Computed values

When monoclinic MnScO3 in P2_1/c is calculated with DFT-HSE06, the theoretical band gap Eg is 2.5 eV.
We ran DFT-r2SCAN on orthorhombic CoRu5Ir6 in Immm and found that its shortest Ru–Ru distance is 2.66 Å, its nearest-neighbour Ru–Ir distance is 2.67 Å, its nearest-neighbour Co–Ir distance is 2.68 Å and its shortest Ir–Ir distance is 2.68 Å.
We ran DFT-HSE06 on HfZr7C4P in R3m and found that its density of states within about 0.4 eV of the Fermi energy is 0.277 states/eV per atom.
We ran HSE06 + spin-orbit coupling on p-type carriers in tetragonal MgZnSi2As4 in I-4 and found that its Seebeck coefficient (1e+18 cm⁻³ doping, 600 K) is 562 μV/K, its Seebeck coefficient (1e+19 cm⁻³ doping, 600 K) is 369 μV/K, its Seebeck coefficient (1e+20 cm⁻³ doping, 600 K) is 207 μV/K and its Seebeck coefficient (1e+21 cm⁻³ doping, 600 K) is 93 μV/K.
We ran r2SCAN+U on monoclinic Li2MnSiO4 (lithium manganese silicate) in Pc and found that its B0 is 88 GPa.
When orthorhombic Ca2BiMnO6 in Cmc2_1 is calculated with r2SCAN+U, the Vzz(Ca) is 2.87 ×10²¹ V/m², the EFG asymmetry parameter η at the Ca site is 0.79, the Ca quadrupolar coupling constant CQ (absolute value) is 2.83 MHz, the highest nuclear quadrupole resonance frequency of calcium is 0.566 MHz, the Vzz(Bi) is -32.2 ×10²¹ V/m² and the EFG asymmetry parameter η at the Bi site is 0.24.
We ran r2SCAN+rVV10 on trigonal MnSi4Te2 in P-3m1 and found that its maximum magnetic moment on an individual atom is 4.22 Bohr magnetons, its spontaneous magnetization is 0.00 T, its unsigned degree of spin polarisation at EF is 0.00 % and its energy of the lowest non-ferromagnetic order relative to the ferromagnetic state is -15.5 meV per magnetic atom.
We ran r2SCAN+rVV10 on GdNbO4 (110)/Ca4Bi2O (001) and found that its interfacial work of separation is 1.21 J/m2, its closest atomic contact across the interface is 2.29 Å and its interface dipole potential step ΔV is -1.99 eV.
We ran MS2 on monoclinic LiAgLuBiTe4 in P2/m and found that its theoretical band gap Eg is 0.0 eV.
When monoclinic TaWCN in Pm is calculated with MACE-MPA-0 (machine-learned potential), the lowest zone-centre optic mode frequency (negative when imaginary) is 98.36 cm-1.
When triclinic TlRuBrCl6 in P1 is calculated with r2SCAN+rVV10, the me* is 8.60 m0.
We ran DFT-r2SCAN on Ag3Au3Sn2 in C2/m and found that its shortest Ag–Ag distance is 2.75 Å, its nearest-neighbour Au–Sn distance is 2.86 Å and its shortest Au–Au distance is 2.89 Å.
We ran DFT-r2SCAN on an orthorhombic Tb2Ni2In(001) slab in Cmmm (terminated by 2 Tb, with Ni2In beneath) and found that its WF is 3.1 eV.
We ran EAM (force field) on tetragonal TaCo8 in I4/mmm and found that its B0 is 187 GPa.
When a hexagonal ErPdZn(10-10) slab in P-62m (terminated by half a plane of Zn, with Pd beneath) is calculated with DFT-r2SCAN, the WF is 3.8 eV.
We ran DFT-r2SCAN on tetragonal Ca2Pd4CuAs3 in P-4m2 and found that its Pd 4d orbital occupancy per atom is 9.3, its EF-referenced center of mass of the occupied Pd 4d partial DOS is -3.50 eV, its Cu 3d orbital occupancy per atom is 9.8, its EF-referenced center of mass of the occupied Cu 3d partial DOS is -2.48 eV, its As 4s orbital occupancy per atom is 1.7 and its EF-referenced center of mass of the occupied As 4s partial DOS is -11.68 eV.
When orthorhombic CsGeH3 in Pnma is calculated with DFT-r2SCAN, the me* is 0.85 m0.
We ran HISS on the (11-20) surface of Pt2Sn3 in R-3c (10.2 Å film) and found that its density of states within about 0.2 eV of the Fermi energy is 0.361 states/eV per atom.
When tetragonal Co4InGe6 in I-42m is calculated with DFT-r2SCAN, the absorption cross section per particle volume (C_abs/V) for a small sphere immersed in water, 400 to 700 nm is 8.8 μm²/μm³ and the absorption cross section per particle volume (C_abs/V) for a small sphere immersed in water, 700 to 1350 nm is 5.5 μm²/μm³.
When ZrRh5Zn2 in I4/mmm is calculated with DFT-r2SCAN, the Drude plasma energy ħΩ_p is 4.09 eV, the Fermi-surface rms average of vF is 4.40 ×10⁵ m/s, the resistivity–mean free path product (ρλ) is 13.9 ×10⁻¹⁶ Ω m², the plasma frequency along the direction where it is lowest is 3.60 eV, the largest principal plasma frequency is 4.31 eV and the resistivity scaling figure of merit ρλ for the best axis is 13.1 ×10⁻¹⁶ Ω m².
We ran vdW-DF3-opt2 on orthorhombic HfAl5 in Cmmm and found that its V/N is 17 A^3/atom.
We ran DFT-r2SCAN on orthorhombic Pd3Bi2Sb in Cmcm and found that its width of the energy range where the principal components of Re ε differ in sign is 0.00 eV and its ⟨ε2^inter⟩ (800–2500 nm) is 51.
We ran DFT-r2SCAN on cubic Y2CuAl in Fm-3m and found that its unscreened plasma energy of the conduction electrons is 3.09 eV, its ħω of the lowest plasmon is 12.78 eV, its plasmonic figure of merit −ε′/ε″ at 633 nm is 0.04, its opaque-surface solar absorptance α_sol is 48 %, its luminous transmittance T_lum for a 10 nm thin film is 31 % and its ⟨ε2^inter⟩ (800–2500 nm) is 28.
When orthorhombic NdGeSi in Imma is calculated with DFT-r2SCAN, the ρλ along the worst axis is 22.5 ×10⁻¹⁶ Ω m².